Formula	Space group	System	Functional	Remark	Result
Ga2GeMgN4	I-42m	substitutional lithium on the magnesium site (Li_Mg)	r2SCAN with HSE06 band edges	further charges may be stable	zero phonon line (electron capture at charge 0) 2.53 eV; relaxation energy (electron capture at charge 0) 0.69 eV; mean phonon energy (electron capture at charge 0) 59 meV; lower bound on the Huang Rhys factor (electron capture at charge 0) 11.8; classical barrier to nonradiative capture (electron capture at charge 0) 1.23 eV; emission peak if radiative (electron capture at charge 0) 1.84 eV
cubic perovskite BaO3Zr	-	O 1s XPS peak	HSE	-	binding energy from the valence band top 526.16 eV
GaHf2Sb3	P-4m2	-	r²SCAN	-	elastic constant (C11) 176 GPa; elastic constant (C12) 65.1 GPa; elastic constant (C13) 55.7 GPa; elastic constant (C33) 203 GPa; elastic constant (C44) 57.3 GPa; elastic constant (C66) 99.5 GPa
BaSnZn	P-6m2	-	r²SCAN	-	wavelength (dip in reflectance) 550 nm; reflectance (dip in reflectance) 32 %
FeLu6Sb2	P-62m	-	r²SCAN	-	unscreened plasma energy of free electrons 1.98 eV; least unscreened plasma energy over polarisations 1.90 eV; lowest plasmon 14.87 eV; sunlight absorbed by an opaque piece 51 %; daylight through a 10 nm film 35 %; width of hyperbolic range 0.00 eV
O6TeY2	P2_1/c	-	r²SCAN	-	mean Bader basin volume (Y) 12.8 Å³; mean Bader basin volume (Te) 8.2 Å³; mean Bader basin volume (O) 15.2 Å³
AsNbO5	P4/n	substitutional silicon on the arsenic site (Si_As)	HSE	-	transition level above valence band (+1/0) 0.41 eV; transition level below conduction band (+1/0) 4.42 eV; transition level above valence band (0/-1) 0.80 eV; transition level below conduction band (0/-1) 4.04 eV
V2CS2	P-3m1	sheet, 1 layer	r2SCAN+D3(BJ)	-	cleavage energy 0.54 J/m²